SrPdPtGa5 (Imm2, no. 44)
functional: r2SCAN
formation energy relative to the convex hull: 41 meV per atom
cohesive energy of the solid: 3.85 eV atom⁻¹
density of states at the Fermi level: 0.26 per eV per atom
bare Sommerfeld coefficient: 4.80 mJ/(mol K²)
mass per unit volume: 8.13 g/cm3
formation enthalpy with spin-orbit coupling: -0.618 eV atom⁻¹

Sc6Ni2Cu (Immm, no. 71)
functional: r2SCAN
formation energy relative to the convex hull: 29 meV per atom
cohesive energy of the solid: 4.42 eV atom⁻¹
density of states at the Fermi level: 1.11 per eV per atom
bare Sommerfeld coefficient: 23.49 mJ/(mol K²)
mass per unit volume: 4.35 g/cm3

Ti5V7 (P-3m1)
functional: r2SCAN
formation energy relative to the convex hull: 129 meV per atom
cohesive energy of the solid: 4.56 eV atom⁻¹
density of states at the Fermi level: 1.34 per eV per atom
bare Sommerfeld coefficient: 37.8 mJ/(mol K²)
mass per unit volume: 5.36 g/cm3

ScZrNiSi2 (C2/m, no. 12)
functional: r2SCAN
formation energy relative to the convex hull: 0.0 meV per atom
cohesive energy of the solid: 5.68 eV atom⁻¹
density of states at the Fermi level: 0.43 per eV per atom
bare Sommerfeld coefficient: 5.10 mJ/(mol K²)
mass per unit volume: 5.22 g/cm3

LiBa2AuBi2 (P-6m2)
functional: r²SCAN+rVV10
formation energy relative to the convex hull: 3 meV per atom
cohesive energy of the solid: 3.47 eV atom⁻¹
density of states at the Fermi level: 0.02 per eV per atom
bare Sommerfeld coefficient: 0.30 mJ/(mol K²)
mass per unit volume: 7.63 g/cm3
formation enthalpy with spin-orbit coupling: -0.956 eV atom⁻¹

Pt9InSn2 (P4/mmm)
functional: r2SCAN
formation energy relative to the convex hull: 0.0 meV per atom
cohesive energy of the solid: 5.42 eV atom⁻¹
density of states at the Fermi level: 0.42 per eV per atom
bare Sommerfeld coefficient: 11.9 mJ/(mol K²)
mass per unit volume: 17.95 g/cm3
formation enthalpy with spin-orbit coupling: -0.383 eV atom⁻¹

Nb4Rh (Fmmm, no. 69)
functional: r2SCAN
formation energy relative to the convex hull: 111 meV per atom
cohesive energy of the solid: 6.38 eV atom⁻¹
density of states at the Fermi level: 1.09 per eV per atom
bare Sommerfeld coefficient: 12.90 mJ/(mol K²)
mass per unit volume: 9.20 g/cm3

Sr2CuTiSe5 (Cmc21)
functional: r2SCAN
formation energy relative to the convex hull: 79 meV per atom
cohesive energy of the solid: 4.21 eV atom⁻¹
density of states at the Fermi level: 0.45 per eV per atom
bare Sommerfeld coefficient: 9.54 mJ/(mol K²)
mass per unit volume: 5.16 g/cm3

ErAu4 (I4/m, no. 87)
functional: r2SCAN
remark: 4f levels left out
formation energy relative to the convex hull: 0.0 meV per atom
density of states at the Fermi level: 0.28 per eV per atom
bare Sommerfeld coefficient: 3.30 mJ/(mol K²)
mass per unit volume: 16.92 g/cm3
formation enthalpy with spin-orbit coupling: -0.650 eV atom⁻¹

Ca3Cu7Si4 (C2/m)
functional: r2SCAN
formation energy relative to the convex hull: 49 meV per atom
cohesive energy of the solid: 4.03 eV atom⁻¹
density of states at the Fermi level: 0.29 per eV per atom
bare Sommerfeld coefficient: 9.5 mJ/(mol K²)
mass per unit volume: 4.89 g/cm3

ScZr3Fe8 (R3m, no. 160)
functional: r2SCAN
formation energy relative to the convex hull: 0.0 meV per atom
cohesive energy of the solid: 5.07 eV atom⁻¹
density of states at the Fermi level: 0.52 per eV per atom
bare Sommerfeld coefficient: 14.9 mJ/(mol K²)
mass per unit volume: 7.15 g/cm3

HfTa2Pd9 (I4/mmm, no. 139)
functional: r2SCAN
formation energy relative to the convex hull: 19 meV per atom
cohesive energy of the solid: 5.53 eV atom⁻¹
density of states at the Fermi level: 0.31 per eV per atom
bare Sommerfeld coefficient: 8.9 mJ/(mol K²)
mass per unit volume: 13.45 g/cm3
formation enthalpy with spin-orbit coupling: -0.597 eV atom⁻¹

V2MoRu (P4/mmm, no. 123)
functional: r2SCAN
formation energy relative to the convex hull: 0.0 meV per atom
cohesive energy of the solid: 5.63 eV atom⁻¹
density of states at the Fermi level: 0.37 per eV per atom
bare Sommerfeld coefficient: 3.52 mJ/(mol K²)
mass per unit volume: 9.01 g/cm3

NbPt2 (I4/mmm)
functional: r2SCAN
formation energy relative to the convex hull: 24 meV per atom
cohesive energy of the solid: 6.68 eV atom⁻¹
density of states at the Fermi level: 0.45 per eV per atom
bare Sommerfeld coefficient: 3.18 mJ/(mol K²)
mass per unit volume: 16.47 g/cm3
formation enthalpy with spin-orbit coupling: -0.722 eV atom⁻¹

La3Fe4Ga4 (I-43m, no. 217)
functional: r2SCAN
formation energy relative to the convex hull: 159 meV per atom
cohesive energy of the solid: 4.12 eV atom⁻¹
density of states at the Fermi level: 0.47 per eV per atom
bare Sommerfeld coefficient: 12.2 mJ/(mol K²)
mass per unit volume: 6.74 g/cm3

Ra4RhCl4 (C2/m)
functional: r²SCAN+rVV10
formation energy relative to the convex hull: 63 meV per atom
cohesive energy of the solid: 3.93 eV atom⁻¹
density of states at the Fermi level: 0.29 per eV per atom
bare Sommerfeld coefficient: 6.12 mJ/(mol K²)
mass per unit volume: 5.96 g/cm3
formation enthalpy with spin-orbit coupling: -1.949 eV atom⁻¹